DFT results

- monoclinic La3LuN2Se2F2 in Cm, #8: r2SCAN ρ_calc 6.356 g/cc, mean nearest-neighbour distance 2.475 Å, lattice parameter a 13.73 Å, cell length b 3.978 Å, unit cell dimension c 9.839 Å, conventional-cell β 127.5 °
- cubic BiAlH6 in Fm-3m, #225: r2SCAN ρ_calc 3.553 g/cc, mean nearest-neighbour distance 1.786 Å, lattice parameter a 7.677 Å, d_avg (H site to first-shell neighbours) 1.741 Å
- monoclinic Tl2Al2P2SbAs in Pm, #6, 2/2 SL: r2SCAN ρ_calc 5.612 g/cc, mean nearest-neighbour distance 2.526 Å, lattice parameter a 8.484 Å, cell length b 4.194 Å, unit cell dimension c 12.00 Å, conventional-cell β 90.03 °
- cubic Sc3CdN in Pm-3m, #221: r2SCAN ρ_calc 4.91 g/cc, cohesive energy E_c 4.71 eV atom⁻¹, total density of states (TDOS) at E_F 0.155 per eV per atom